First-principles data

We ran r2SCAN+rVV10 on amorphous In36Al26Ga24Sn14 oxide (remark: a learned potential made the glass; this method failed its lab check; its conductivities tend to be low) and found that its vibrational thermal conductivity at 100 K in the Allen–Feldman model is 0.429 W m-1 K-1, its vibrational thermal conductivity at 150 K in the Allen–Feldman model is 0.583 W m-1 K-1, its vibrational thermal conductivity at 200 K in the Allen–Feldman model is 0.691 W m-1 K-1, its vibrational thermal conductivity at 250 K in the Allen–Feldman model is 0.769 W m-1 K-1, its vibrational thermal conductivity at 400 K in the Allen–Feldman model is 0.894 W m-1 K-1 and its vibrational thermal conductivity at 500 K in the Allen–Feldman model is 0.933 W m-1 K-1. When Na3FeF6 (P2_1/c, No. 14) is calculated with DFT-HSE06, the calculated minimum direct energy gap is 5.39 eV. When antisite Si on the P sublattice (Si_P) in CdSiP2 chalcopyrite (growth conditions giving the lowest defect formation energy) is calculated with r2SCAN with HSE06 band edges, the formation energy with the Fermi level at midgap is 1.13 eV. We ran r2SCAN+U+rVV10 on MgCrCl4 (C2/c, No. 15) and found that its mean Bader charge on magnesium atoms is 1.74 e, its mean Bader charge on chromium atoms is 1.38 e and its mean Bader charge on chlorine atoms is -0.78 e. We ran DFT-r2SCAN on PrPtSb (P6_3mc, No. 186) and found that its phonon cutoff energy is 25 meV. We ran r2SCAN+U on Mn2NbV3O12 (P1, No. 1) and found that its convex hull distance ΔE_hull is 18 meV atom⁻¹ and its calculated density is 4.34 g/cm^3. We ran DFT-r2SCAN on Sc3P2Te (P6_3/mmc, No. 194) and found that its average volume of scandium atoms by Bader partitioning is 11.0 Å3, its average volume of phosphorus atoms by Bader partitioning is 28.1 Å3 and its average volume of tellurium atoms by Bader partitioning is 35.2 Å3. When MgAlF6 (Fm-3m, No. 225) is calculated with DFT-r2SCAN, the F local moment is 0.16 μB. We ran DFT-r2SCAN on Rb2Sn(OH)6 (R-3, No. 148) and found that its electron effective mass m* is 0.43 mₑ. When Ge2SeI2 (R-3m, No. 166) is calculated with DFT-HSE06, the calculated energy band gap is 1.45 eV. When La2Rh5Cu2In (P4/mbm) is calculated with DFT-r2SCAN, the La-site V_zz is 5.18 ×10²¹ V/m², the La-site field-gradient asymmetry parameter is 0.11, the absolute value of eQV_zz/h at the lanthanum nucleus is 25.8 MHz, the highest NQR transition frequency for La is 5.53 MHz, the Cu-site V_zz is -6.93 ×10²¹ V/m² and the Cu-site field-gradient asymmetry parameter is 0.54. When Mg3HgZn2S2Se4 (P1, No. 1) is calculated with DFT-PBEsol, the static dielectric constant ε_0 is 9.7. When FePd5Au2 (I4/mmm, No. 139) is calculated with DFT-r2SCAN, the ε″ (interband, 0.5 eV) is 98, the ε″ (interband, 0.75 eV) is 64, the ε″ (interband, 1 eV) is 45, the ε″ (interband, 1.25 eV) is 34, the ε″ (interband, 1.5 eV) is 25 and the ε″ (interband, 2 eV) is 18. When SrPtOsO6 (P312, No. 149) is calculated with DFT-r2SCAN, the m_e* in the ab plane is 2.2 mₑ and the electron effective mass along the c axis is 29 mₑ. When MgCuAu2 (P4/mmm, No. 123) is calculated with DFT-r2SCAN, the Mg-site V_zz is -0.19 ×10²¹ V/m², the Mg-site field-gradient asymmetry parameter is 0.00, the absolute value of eQV_zz/h at the magnesium nucleus is 0.905 MHz, the highest NQR transition frequency for Mg is 0.272 MHz, the Cu-site V_zz is -1.19 ×10²¹ V/m² and the Cu-site field-gradient asymmetry parameter is 0.00. When LiMnIn2Cl5 (Cmc2_1, No. 36) is calculated with r2SCAN+U+rVV10, the convex hull distance ΔE_hull is 36 meV atom⁻¹ and the calculated density is 3.45 g/cm^3. We ran r2SCAN, for the best-conducting or the mean polarisation on Sc3SbSe2 (P-3m1, No. 164) (remark: above a zero of ε1 at 1.38 eV that is too damped to count) and found that its lowest plasmon energy for the most conductive or the average polarisation is 17.45 eV. When K2NaInAs2 (Ibam) is calculated with r2SCAN+rVV10, the vib. free energy (50 K) is 22 meV atom⁻¹, the vib. free energy (100 K) is 17 meV atom⁻¹, the vib. free energy (200 K) is -8 meV atom⁻¹, the vib. free energy (298 K) is -45 meV atom⁻¹, the vib. free energy (600 K) is -200 meV atom⁻¹ and the vib. free energy (1000 K) is -467 meV atom⁻¹. We ran DFT-r2SCAN on SrNi2Si2N(101) surface (I4/mmm, No. 139) (remark: on (101), with the saddle 0.40 eV below the gas) and found that its DFT-r2SCAN reaction barrier for H2O dissociation starting from the free molecule and clean surface is 0.00 eV. When Pb substituting for vanadium (Pb_V) in L12 VPd3 (doped with 12.5% lead) is calculated with DFT-HSE06 (remark: not the ground state), the DOS within ~0.4 eV of E_F is 0.422 states/eV per atom, the spin polarisation of the electronic states near the Fermi level is 24.30 %, the total spin magnetic moment of the cell is 12.43 μB and the maximum local spin moment is 2.042 μB. We ran DFT-r2SCAN on Cu2NiSiS4 (Fmm2, No. 42) (300 K) and found that its lattice heat conductivity is 7.3 W m-1 K-1, its lattice thermal conductivity without isotope scattering is 7.3 W m-1 K-1, its phonon thermal conductivity for a grain size of 100 nm is 3.4 W m-1 K-1, its lattice component of thermal diffusivity is 3.5 mm²/s, its volumetric heat capacity at constant volume is 2.09 MJ/(m³ K) and its specific-heat-weighted anharmonic phonon linewidth in percent of frequency is 2.1. When RuPdZn2 (Fm-3m, No. 225) is calculated with SCAN, the DOS within ~0.2 eV of E_F is 0.634 states/eV per atom and the mean Fermi velocity ⟨v_F⟩ is 5.314 10⁵ m/s. When EuGa2(SeO3)4 (P2/m, No. 10) is calculated with DFT-r2SCAN, the electron density-of-states effective mass is 0.43 mₑ, the CB effective density of states at 300 K is 7e+18 cm^-3, the splitting between the lowest CB and the next like-spin CB is 0.43 eV, the E_CBM(opposite spin) − E_CBM is 0.09 eV, the m_h is 40 mₑ and the m*_DOS,h is 14 mₑ. We ran DFT-r2SCAN on Zr6SnBi (Amm2) and found that its Sn-site V_zz is 2.26 ×10²¹ V/m², its Sn-site field-gradient asymmetry parameter is 0.17, its Bi-site V_zz is 8.05 ×10²¹ V/m², its Bi-site field-gradient asymmetry parameter is 0.20, its absolute value of eQV_zz/h at the bismuth nucleus is 82.2 MHz and its highest NQR transition frequency for Bi is 13.7 MHz.